Within Boltzmann equation in PET-MAD, on a structure that the potential relaxed and DFT didn't, monoclinic Cu₂Se₈Sn₃Tl₂ (space group C2/m, no. 12) (temperature: 300) is found to have an average lattice thermal conductivity at 300 K from the Boltzmann transport equation with a machine-learned potential of 0.76 W/(m·K), a κ_L along the highest-κ_L direction (BTE, MLIP, 300 K) of 1.12 W/(m·K), a lowest directional lattice thermal conductivity at 300 K from the Boltzmann transport equation with a machine-learning interatomic potential of 0.26 W/(m·K), a lattice thermal conductivity anisotropy ratio κ_max/κ_min at 300 K (BTE, machine-learned potential) of 4.34, a MLIP-BTE average κ_lat at 300 K with no isotope scattering of 0.77 W/(m·K) and an average phonon linewidth-to-frequency ratio at 300 K from the Boltzmann transport equation with a machine-learned interatomic potential of 3.3 %.